Computed values

tetragonal HfZr₄N₄ (I4/m), Hf–Zr exchange defect, charge: 0
functional: r²SCAN
formation energy of a close antisite pair: -0.05 eV

Y3RuSi3 (C2/m), Ru and Si on each other's sites, charge: 0
functional: r²SCAN
formation energy of a close antisite pair: 2.48 eV

half-Heusler ScPtSb (F4̄3m), Sb–Sc exchange defect, charge: 0
functional: r²SCAN
formation energy of a close antisite pair: 4.89 eV

monoclinic Sr(SCN)₂ (strontium thiocyanate) (C2/c), N–S exchange defect, charge: 0
functional: r²SCAN
formation energy of a close antisite pair: 0.60 eV

hexagonal Zr₂V₃Ru (P6₃/mmc), Ru–V exchange defect, charge: 0
functional: r²SCAN
formation energy of a close antisite pair: 0.39 eV

La3TaO7 (P-1), La and Ta on each other's sites, charge: 0
functional: r²SCAN
formation energy of a close antisite pair: 1.65 eV